DFT results

Within MACE-MPA-0 (machine-learned potential), Ga2PAs (space group R-3m, no. 166) is found to have a volume of the unit cell (hexagonal axes) of 213.7 Å³ and a number of formula units Z of 3.
TbFeN2 (space group P4/mmm, no. 123) was studied in r2SCAN, where its unit cell volume (4 atoms) equals 47.08 Å³.
H2Hg2O3 (space group P-3m1, no. 164) was studied in HSE06+D3(BJ), where its unit cell volume equals 81.38 Å³ and its number of atoms in the cell equals 7.
Within r2SCAN, In2AlN3 (space group Cmc21, no. 36) is found to have a volume of the unit cell (Z = 4) of 326.2 Å³.
Bi2AsSe2 (space group C2/m, no. 12) was studied in rev-vdW-DF2, where its conventional cell volume equals 555.8 Å³ and its number of atoms in the cell equals 20.
Pb4Sb2S5Te2 (space group R-3m, no. 166) was studied in vdW-DF-cx, where its conventional cell volume (hexagonal axes, 39 atoms) equals 1087 Å³.
Within r2SCAN, BiPtSe (space group P213) is found to have a volume of the conventional unit cell of 275.2 Å³ and a number of atoms in the cell of 12.
ScGe2InTe5 (space group P3m1) was studied in r2SCAN+rVV10, where its unit cell volume equals 259.6 Å³ and its number of formula units Z equals 1.
ZnCdTe2 (space group Cm) was studied in PET-MAD-S 1.6+D3(BJ) (machine-learned potential), where its volume of the unit cell (16 atoms) equals 496.9 Å³ and its volume per atom equals 31.06 Å³.
In7N2P3As2 (space group Imm2) was studied in PBE, where its volume of the conventional unit cell (Z = 2) equals 675.6 Å³ and its volume per atom equals 24.13 Å³.
TaNb3Au2 (space group Amm2) was studied in PET-OMAD-S (machine-learned potential), where its unit-cell volume equals 206.1 Å³ and its number of formula units Z equals 2.
Mg4Zn11BeS16 (space group I-42m, no. 121) was studied in r2SCAN, where its cell volume V (64 atoms) equals 1276 Å³.
Within PBE+SOC, rhombohedral BaTiO3 is found to have a unit cell volume (hexagonal axes, Z = 3) of 200.4 Å³.
Within MACE-MPA-0 (machine-learned potential), Sc2MgO4 (space group R3m, no. 160) is found to have a cell volume V (hexagonal axes, Z = 3) of 261.5 Å³.
Within r2SCAN, ordered Ga0.5Al1.5O3 (space group P-1, no. 2) is found to have a unit cell volume of 192.0 Å³, a number of atoms in the cell of 20 and a volume per atom of 9.600 Å³.
Within r2SCAN+rVV10, W3ReC3 (space group P3m1, no. 156) is found to have a unit cell volume of 154.1 Å³ and a number of atoms in the cell of 14.